DFT results

## Sr2Bi2O5 (P21/m, no. 11), T = 300 K
DFT (r2SCAN) results
frequency at 50% cumulative lattice thermal conductivity: 34 cm⁻¹
frequency at 90% cumulative lattice thermal conductivity: 116 cm⁻¹

## Ca4PdPt2Ag (R-3m, no. 166)
DFT (r2SCAN) results
mean atomic volume: 21.8 A^3/atom

## wurtzite-derived Mg2SbN3 (Cmc21, no. 36)
r²SCAN+rVV10 results
shear modulus G: 64 GPa
Young's modulus: 164 GPa

## Al3Te5 (P21, no. 4)
DFT (r2SCAN) results
formation energy from the elements: -0.44 eV per atom

## a-Al2MgO4, yttrium replacing aluminum, site-to-site average
hybrid DFT (HSE06) results
remark: this method failed its lab check; a learned potential made the glass; the carrier often lies away from the defect
(+/0) charge transition level above the VBM: 0.72 eV
(+/0) charge transition level below the CBM: 4.45 eV

## Sc6AgTe2(10-10) slab (P-62m, no. 189), 20.2 Å thick layer
DFT (PBEsol) results
computed energy gap: 0.00 eV

## cubic CeO2(111)/orthorhombic La3TaO7(110) stack
r²SCAN+rVV10 with HSE06 band edges results
barrier height for holes going from CeO2 to La3TaO7: -0.823 eV
barrier height for electrons going from La3TaO7 to CeO2: -2.27 eV

## Ag2CdSiTeSe3 (Cm, no. 8), holes
HSE06 + SOC results
thermopower S with 1e+18 carriers/cm³ at 900 K: 710 μV K⁻¹
thermopower S with 1e+19 carriers/cm³ at 900 K: 517 μV K⁻¹
thermopower S with 1e+20 carriers/cm³ at 900 K: 319 μV K⁻¹
thermopower S with 1e+21 carriers/cm³ at 900 K: 126 μV K⁻¹

## Mg2PdCuGa4 (Amm2, no. 38)
DFT (r2SCAN) results
partial DOS of Pd 4d states at EF per eV and Pd atom: 0.13
partial DOS of Cu 3d states at EF per eV and Cu atom: 0.069
partial DOS of Ga 4s states at EF per eV and Ga atom: 0.058
partial DOS of Ga 4p states at EF per eV and Ga atom: 0.28

## matlockite-type BiOI
r²SCAN + SOC results
Seebeck coefficient along a at zero doping and T = 900 K: -472 μV K⁻¹
Seebeck coefficient along c at zero doping and T = 900 K: 533 μV K⁻¹

## Ba2CrNbS6 (C2/m)
DFT (r2SCAN) results
ΔE to next VB (same spin): 0.00 eV

## Fe3Ga2 (R-3m, no. 166)
PBEsol+SOC results
net magnetic moment μ: 1.14 μ_B/atom

## Ti3Nb3Si2 (R32, no. 155)
DFT (r2SCAN) results
reflectance at 450 nm: 51 %
reflectance at 550 nm: 58 %
reflectance at 633 nm: 58 %
reflectance at 650 nm: 58 %

## Zr4ON (C2/c, no. 15)
DFT (r2SCAN) results
second-order elastic constant C46: 0.3 GPa

## ZnGaAlS4(103) slab (I-4, no. 82)
DFT (r2SCAN) results
surface energy γ: 0.71 J m-2

## CaNiCu4 (P-6m2, no. 187)
hybrid DFT (HSE06) results
computed energy gap: 0.00 eV